formula	symmetry	theory	remark	result
Si3CGe2	P3m1	DFT-LDA	-	unit-cell volume (6 atoms) 102.7 Å³
gold manganese sulfide AuMnS2	P2/c	GGA-PBEsol	-	unit-cell volume 130.7 Å³; number of formula units Z 2; volume per atom 16.34 Å³
TaMnIrRh	Pmmm	HSEsol	doubtful: it relaxed to a cell whose proportions differ from the given one's by over 8%	unit-cell volume (Z = 1) 58.41 Å³
La-Ag-Hg compound La2AgHg	Fm-3m	r²SCAN	-	unit-cell volume 460.4 Å³; number of formula units Z 4
Bi2Te2S	C2/m	HSE06+D3	-	unit-cell volume 315.0 Å³; number of formula units Z 2
Ti-Pd compound Ti3Pd5	P4/mmm	HSE	-	unit-cell volume 122.3 Å³; number of atoms in the cell 8
Lu-Rh-In compound LuRhIn5	P4/mmm	r²SCAN	-	unit-cell volume 156.2 Å³; number of atoms in the cell 7
rock-salt TiC	-	GFN1-xTB (tight binding)	-	unit-cell volume 78.39 Å³; number of atoms in the cell 8
CdPTe3	C2/m	PBE+D3(BJ)	-	unit-cell volume 595.0 Å³; number of formula units Z 4
HAs2PO6	P21/c	r2SCAN+rVV10	-	unit-cell volume (Z = 4) 536.0 Å³
Ta-Ni-Ir compound Ta4NiIr7	C2/m	HSE	-	unit-cell volume (Z = 2) 356.7 Å³
NaAlI4	Pnma	r2SCAN+rVV10	-	unit-cell volume (Z = 4) 950.6 Å³
Pb4N2HCl	R-3m	PET-OMAD-S (machine-learned potential)	-	unit-cell volume (hexagonal axes) 464.1 Å³; number of atoms in the cell 24
Ba-Pb compound Ba3Pb2	P43212	GGA-PBEsol	-	unit-cell volume 793.7 Å³; number of formula units Z 4
Sr-Tl compound SrTl	Pm-3m	PET-OMAD-S (machine-learned potential)	-	unit-cell volume (Z = 1) 65.34 Å³
strontium manganese fluoride SrMn2F6	Pnma	r2SCAN+U+rVV10	-	unit-cell volume (36 atoms) 510.1 Å³